Simulation summary

Calculations on VYbO$_2$ (Fd$\bar{3}$m, cubic) with DFT (r2SCAN) yield a mean atomic volume of 11.6 A^3/atom.
With PET-OMat-S (machine-learned potential), we obtain for Al5InAs6 (P-31m) (-1% uniaxial strain along [1-100]) (remark: without LO-TO splitting) a highest-frequency Γ mode without LO–TO splitting of 284 1/cm.
Calculations on gallium sesquioxide (Pbcn, orthorhombic) with DFT (r2SCAN) yield a second-order elastic constant C$_{11}$ of 336 GPa, a second-order elastic constant C$_{12}$ of 180 GPa, a second-order elastic constant C$_{13}$ of 177 GPa, a second-order elastic constant C$_{22}$ of 423 GPa, a second-order elastic constant C$_{23}$ of 125 GPa and a second-order elastic constant C$_{33}$ of 396 GPa.
With r2SCAN+rVV10, we obtain for Zn$_2$O$_2$F$_4$ (Cm, monoclinic) a n(Zn 3d) per atom summed over filled states of 10, a centroid of the occupied Zn 3d PDOS (E$_{VBM}$ = 0) of -4.59 eV, a n(O 2p) per atom summed over filled states of 3.7, a centroid of the occupied O 2p PDOS (E$_{VBM}$ = 0) of -4.68 eV, a n(F 2p) per atom summed over filled states of 5.8 and a centroid of the occupied F 2p PDOS (E$_{VBM}$ = 0) of -4.32 eV.
With r2SCAN + spin-orbit coupling, we obtain for holes in Bi2TeS2 (R3m) (remark: The undoped crystal's own electrons and holes change the coefficient by 10 μV/K or more up to 10¹⁸ per cm³ at 300 K, up to 10¹⁹ at 600 K and up to 10²⁰ at 900 K, and the second set's often at heavier doping and lower temperature too. Those values, of which some even have their sign reversed, hang on the gap, and on giving electrons and holes the same relaxation time. r2SCAN usually makes a gap too narrow. HSE06 gives these bands a gap of 0.31 eV) a S (300 K, doping 1e+18 cm⁻³) of 399 μV K⁻¹, a S (300 K, doping 1e+19 cm⁻³) of 261 μV K⁻¹, a S (300 K, doping 1e+20 cm⁻³) of 154 μV K⁻¹ and a S (300 K, doping 1e+21 cm⁻³) of 58 μV K⁻¹.
Calculations on V$_2$LiO$_2$F$_3$ (Cc, monoclinic) with r2SCAN+U yield an E above hull of 59 meV atom⁻¹ and a ρ of 3.80 g/cm^3.
Calculations on Ca2SnVO6 (P21/c) with r2SCAN+U (remark: without LO-TO splitting) yield a highest-frequency Γ mode without LO–TO splitting of 759 1/cm.
With r2SCAN+rVV10, we obtain for Pu$_2$BiK$_3$S$_6$ (C2/m, monoclinic) a mean atomic volume of 26.8 A^3/atom.
With DFT (r2SCAN), we obtain for AlFeCrB$_2$ (Amm2, orthorhombic) a saturation magnetic polarisation J$_s$ of 0.25 T and a P(E$_F$) of 36 %.
Calculations on a film of TbZn (111) on ScAl$_3$ (111) with r2SCAN+rVV10 yield an ideal work of separation of 2.36 J m-2, a d$_{min}$ (film–substrate) of 2.61 Å and a work function of TbZn minus that of ScAl$_3$ of -0.51 eV.
Calculations on a substitutional N impurity at the O site (N$_\text{O}$) in GaSc$_2$Cu$_3$O$_6$ (P6$_3$/mcm, hexagonal) with the study of a defect (r2SCAN, against HSE06's band edges, with one trapped carrier's self-interaction removed) yield a mid-gap defect formation energy in the most favourable chemical-potential limit of 2.98 eV.
With DFT (r2SCAN), we obtain for Ag$_2$Pd$_3$Sb$_2$ (R$\bar{3}$m, rhombohedral) an absorptive part of the interband relative permittivity at 3 eV of 12 and an absorptive part of the interband relative permittivity at 5 eV of 7.8.
Calculations on SrRa$_2$S$_3$ (Immm, orthorhombic) with DFT (PBEsol) yield an average ε$_∞$ of 4.890 and a static refractive index n(0) averaged over directions of 2.211.
Calculations on p-type conduction in RuTiGe (Ima2, orthorhombic) with HSE06 + spin-orbit coupling yield a S (300 K, doping 1e+18 cm⁻³) of 5 μV K⁻¹, a S (300 K, doping 1e+19 cm⁻³) of 5 μV K⁻¹, a S (300 K, doping 1e+20 cm⁻³) of 6 μV K⁻¹ and a S (300 K, doping 1e+21 cm⁻³) of 6 μV K⁻¹.
With r2SCAN+rVV10, we obtain for CsGeSbTe$_3$ (P2$_1$/m, monoclinic) an electron density-of-states effective mass of 0.81 m_e, an effective conduction band density of states (300 K) of 1.8e+19 cm^-3, a gap to the next-higher conduction band of 0.34 eV, a valence-band hole effective mass of 0.50 m_e, a hole DOS mass m$_{dh}$ of 1.5 m_e and an effective density of states for holes at T = 300 K of 4.6e+19 cm^-3.
Calculations on SrIrIn4 (Pmma) with DFT (r2SCAN) yield an average Sr Bader charge of 1.35 e, an average Ir Bader charge of -1.43 e and an average In Bader charge of 0.02 e.